Calculated properties

Calculations on CsVMoBr6 (P3m1) with the learned potential PET-OMATPES, at its own relaxed structure and not DFT's yield a volume in a learned potential, at its own relaxed structure of 35.27 Å³ per atom, a formation energy in a learned potential, at its own relaxed structures of -1.240 eV per atom and an energy above rivals in a learned potential, at its own relaxed structures of 47 meV per atom. Calculations on Cr4AlB4 (Immm) with r2SCAN yield a shear modulus of 214.9 GPa and a Young's modulus of 498 GPa. Calculations on SnSb7 (R3m) with PBE yield an energy of formation of 0.01 eV per atom. With the Bethe-Salpeter equation (on r2SCAN's bands), we obtain for LiGaH4 (lithium tetrahydrogallate) (Cmcm) a binding energy of the lowest singlet exciton by the Bethe-Salpeter equation of 0.988 eV, a height of the first bright exciton above the lowest singlet of 0.000 meV, a total oscillator strength of the first bright exciton of 5.28 per nm³, a best-polarised oscillator strength of the first bright exciton of 15.8 per nm³ and a height of the lowest singlet exciton above the lowest triplet of 597.4 meV. With r2SCANh, we obtain for CaLu2O4 (P2/m) a calculated band gap of 4.24 eV. Calculations on a neutral V_{Sr} center in SrSnO3 (strontium tin oxide) (Imma) (30-atom host supercell) with PBEsol yield a net spin moment of the cell of 1.928 μB and a largest spin moment on one atom of 0.171 μB. With PBE, we obtain for vacancy-ordered double perovskite caesium hafnium chloride a density of 3.51 g/cm³, an energy above competing phases of -100 meV/atom and a cohesive energy of 3.90 eV/atom. Experiment gives it a density of 3.9 g/cm³ (single crystal). With PBEsol, we obtain for Sc2GaO3(BO3) (P21/m) a net moment of 0.00 μB per atom.